Calculations on TiAl2Si [I4/mmm] with PBEsol yield a net magnetization of 0.00 μB per atom.

With r2SCAN, we obtain for Rb2PdTe2 [Immm] a net magnetization of 0.00 μB per atom.